{"compound": "K2ZnGeBr6", "space_group": "R3", "method": "r2SCAN+rVV10", "electron effective mass mn* (density of states) [mₑ]": 0.62, "Nc at room temperature [cm^-3]": 1.2e+19, "splitting between the lowest and second-lowest conduction bands [eV]": 1.48, "mh [mₑ]": 2.8, "hole DOS mass mdh [mₑ]": 9.5, "Nv at room temperature [cm^-3]": 7.4e+20}
{"compound": "Li2Ag3PuO6", "space_group": "C2/m, #12", "method": "DFT (r2SCAN)", "electron effective mass mn* (density of states) [mₑ]": 1.5, "Nc at room temperature [cm^-3]": 4.4e+19, "E(next same-spin CB) − E(lowest CB) [eV]": 0.11, "absolute energy difference between the majority- and minority-spin conduction band edges [eV]": 0.23, "mh [mₑ]": 1.9, "hole DOS mass mdh [mₑ]": 5.0}
{"compound": "LiTaSeS", "space_group": "P63mc, #186", "method": "DFT (r2SCAN)", "electron effective mass mn* (density of states) [mₑ]": 1.7, "Nc at room temperature [cm^-3]": 5.7e+19, "splitting between the lowest and second-lowest conduction bands [eV]": 0.56, "mh [mₑ]": 0.62, "hole DOS mass mdh [mₑ]": 0.62, "Nv at room temperature [cm^-3]": 1.2e+19}
{"compound": "Au2Al2SeS3", "space_group": "C2, #5", "method": "DFT (r2SCAN)", "electron effective mass mn* (density of states) [mₑ]": 0.56, "Nc at room temperature [cm^-3]": 1.1e+19, "splitting between the lowest and second-lowest conduction bands [eV]": 0.14, "mh [mₑ]": 0.83, "hole DOS mass mdh [mₑ]": 1.0, "Nv at room temperature [cm^-3]": 2.5e+19}
{"compound": "Sr3As14", "space_group": "P21/c, #14", "method": "r2SCAN+rVV10", "electron effective mass mn* (density of states) [mₑ]": 1.2, "Nc at room temperature [cm^-3]": 3.2e+19, "splitting between the lowest and second-lowest conduction bands [eV]": 0.04, "mh [mₑ]": 0.97, "hole DOS mass mdh [mₑ]": 1.4, "Nv at room temperature [cm^-3]": 4.3e+19}
{"compound": "Ho(OH)S", "space_group": "P21/m", "method": "DFT (r2SCAN)", "electron effective mass mn* (density of states) [mₑ]": 2.1, "Nc at room temperature [cm^-3]": 7.6e+19, "splitting between the lowest and second-lowest conduction bands [eV]": 0.66, "mh [mₑ]": 1.0, "hole DOS mass mdh [mₑ]": 1.6, "Nv at room temperature [cm^-3]": 5.2e+19}
{"compound": "C16H12N4O4Zn", "space_group": "C2/c, #15", "method": "r2SCAN+rVV10", "electron effective mass mn* (density of states) [mₑ]": 11, "Nc at room temperature [cm^-3]": 8.8e+20, "splitting between the lowest and second-lowest conduction bands [eV]": 0.00, "mh [mₑ]": 5.0, "hole DOS mass mdh [mₑ]": 6.2, "Nv at room temperature [cm^-3]": 3.9e+20}
{"compound": "Sr2MgSnO5", "space_group": "Cmc21, #36", "method": "DFT (r2SCAN)", "electron effective mass mn* (density of states) [mₑ]": 0.36, "Nc at room temperature [cm^-3]": 5.5e+18, "splitting between the lowest and second-lowest conduction bands [eV]": 0.94, "mh [mₑ]": 3.8, "hole DOS mass mdh [mₑ]": 3.5, "Nv at room temperature [cm^-3]": 1.6e+20}
{"compound": "olivine FePO4", "method": "r2SCAN+U", "electron effective mass mn* (density of states) [mₑ]": 23, "Nc at room temperature [cm^-3]": 2.8e+21, "E(next same-spin CB) − E(lowest CB) [eV]": 0.00, "mh [mₑ]": 5.1, "hole DOS mass mdh [mₑ]": 7.8, "Nv at room temperature [cm^-3]": 5.5e+20}
{"compound": "Ca2AcNbN4", "space_group": "Pmn21, #31", "method": "DFT (r2SCAN)", "electron effective mass mn* (density of states) [mₑ]": 0.80, "Nc at room temperature [cm^-3]": 1.8e+19, "splitting between the lowest and second-lowest conduction bands [eV]": 0.14, "mh [mₑ]": 1.8, "hole DOS mass mdh [mₑ]": 2.4, "Nv at room temperature [cm^-3]": 9.1e+19}
{"compound": "Rb2(O2)Br2", "space_group": "P-3m1, #164", "method": "r2SCAN+rVV10", "electron effective mass mn* (density of states) [mₑ]": 20, "Nc at room temperature [cm^-3]": 2.3e+21, "E(next same-spin CB) − E(lowest CB) [eV]": 0.00, "absolute energy difference between the majority- and minority-spin conduction band edges [eV]": 3.06, "mh [mₑ]": 3.0, "hole DOS mass mdh [mₑ]": 3.8}
{"compound": "Ra2PuTiO6", "space_group": "Fm-3m, #225", "method": "DFT (r2SCAN)", "electron effective mass mn* (density of states) [mₑ]": 32, "Nc at room temperature [cm^-3]": 4.5e+21, "E(next same-spin CB) − E(lowest CB) [eV]": 0.00, "hole DOS mass mdh [mₑ]": 33, "Nv at room temperature [cm^-3]": 4.7e+21, "separation of the two highest valence bands in the VBM spin channel [eV]": 0.05}
{"compound": "C12H12Cl4N2Pt", "space_group": "P-1, #2", "method": "r2SCAN+rVV10", "electron effective mass mn* (density of states) [mₑ]": 4.4, "Nc at room temperature [cm^-3]": 2.3e+20, "splitting between the lowest and second-lowest conduction bands [eV]": 1.32, "mh [mₑ]": 21, "hole DOS mass mdh [mₑ]": 22, "Nv at room temperature [cm^-3]": 2.6e+21}
{"compound": "Mn3TiSb2(PO4)6", "space_group": "P1", "method": "r2SCAN+U", "electron effective mass mn* (density of states) [mₑ]": 3.5, "Nc at room temperature [cm^-3]": 1.6e+20, "E(next same-spin CB) − E(lowest CB) [eV]": 0.85, "absolute energy difference between the majority- and minority-spin conduction band edges [eV]": 1.93, "mh [mₑ]": 3.1, "hole DOS mass mdh [mₑ]": 4.6}
{"compound": "Ba4Eu4Zn3PtO15", "space_group": "P63mc, #186", "method": "DFT (r2SCAN)", "electron effective mass mn* (density of states) [mₑ]": 15, "Nc at room temperature [cm^-3]": 1.4e+21, "E(next same-spin CB) − E(lowest CB) [eV]": 0.00, "absolute energy difference between the majority- and minority-spin conduction band edges [eV]": 2.84, "mh [mₑ]": 19, "hole DOS mass mdh [mₑ]": 7.2}
{"compound": "CsCuCo2Cl8", "space_group": "R-3, #148", "method": "r2SCAN+U+rVV10", "electron effective mass mn* (density of states) [mₑ]": 6.6, "Nc at room temperature [cm^-3]": 4.2e+20, "E(next same-spin CB) − E(lowest CB) [eV]": 0.04, "absolute energy difference between the majority- and minority-spin conduction band edges [eV]": 2.93, "mh [mₑ]": 3.9, "hole DOS mass mdh [mₑ]": 4.6}
{"compound": "K2AlCl4F", "space_group": "P4/mmm", "method": "r2SCAN+rVV10", "electron effective mass mn* (density of states) [mₑ]": 0.51, "Nc at room temperature [cm^-3]": 9.1e+18, "splitting between the lowest and second-lowest conduction bands [eV]": 1.40, "mh [mₑ]": 1.6, "hole DOS mass mdh [mₑ]": 1.9, "Nv at room temperature [cm^-3]": 6.7e+19}
{"compound": "CsNiInCl6", "space_group": "P312, #149", "method": "r2SCAN+U+rVV10", "electron effective mass mn* (density of states) [mₑ]": 16, "Nc at room temperature [cm^-3]": 1.6e+21, "E(next same-spin CB) − E(lowest CB) [eV]": 0.00, "absolute energy difference between the majority- and minority-spin conduction band edges [eV]": 0.62, "mh [mₑ]": 6.9, "hole DOS mass mdh [mₑ]": 7.4}
{"compound": "TlAgIrF6", "space_group": "C2, #5", "method": "DFT (r2SCAN)", "electron effective mass mn* (density of states) [mₑ]": 18, "Nc at room temperature [cm^-3]": 1.9e+21, "E(next same-spin CB) − E(lowest CB) [eV]": 2.39, "absolute energy difference between the majority- and minority-spin conduction band edges [eV]": 2.21, "mh [mₑ]": 6.8, "hole DOS mass mdh [mₑ]": 5.5}
{"compound": "C14H13AgClN5O4", "space_group": "P21/m", "method": "r2SCAN+rVV10", "electron effective mass mn* (density of states) [mₑ]": 4.6, "Nc at room temperature [cm^-3]": 2.5e+20, "splitting between the lowest and second-lowest conduction bands [eV]": 0.00, "mh [mₑ]": 3.1, "hole DOS mass mdh [mₑ]": 7.2, "Nv at room temperature [cm^-3]": 4.8e+20}
{"compound": "BaBiO3", "space_group": "R3", "method": "DFT (r2SCAN)", "electron effective mass mn* (density of states) [mₑ]": 5.2, "Nc at room temperature [cm^-3]": 3e+20, "splitting between the lowest and second-lowest conduction bands [eV]": 1.72, "mh [mₑ]": 5.0, "hole DOS mass mdh [mₑ]": 13, "Nv at room temperature [cm^-3]": 1.2e+21}
{"compound": "CsTl2SF", "space_group": "P21/m, #11", "method": "r2SCAN+rVV10", "electron effective mass mn* (density of states) [mₑ]": 1.0, "Nc at room temperature [cm^-3]": 2.7e+19, "splitting between the lowest and second-lowest conduction bands [eV]": 0.00, "mh [mₑ]": 0.74, "hole DOS mass mdh [mₑ]": 1.1, "Nv at room temperature [cm^-3]": 2.9e+19}
{"compound": "Mg2WMoO6", "space_group": "P21/c, #14", "method": "r2SCAN+U", "electron effective mass mn* (density of states) [mₑ]": 1.0, "Nc at room temperature [cm^-3]": 2.7e+19, "E(next same-spin CB) − E(lowest CB) [eV]": 0.26, "absolute energy difference between the majority- and minority-spin conduction band edges [eV]": 0.36, "mh [mₑ]": 4.9, "hole DOS mass mdh [mₑ]": 3.7}
{"compound": "K2CdI2F2", "space_group": "I4/mmm, #139", "method": "r2SCAN+rVV10", "electron effective mass mn* (density of states) [mₑ]": 0.44, "Nc at room temperature [cm^-3]": 7.4e+18, "splitting between the lowest and second-lowest conduction bands [eV]": 2.94, "mh [mₑ]": 2.3, "hole DOS mass mdh [mₑ]": 4.4, "Nv at room temperature [cm^-3]": 2.3e+20}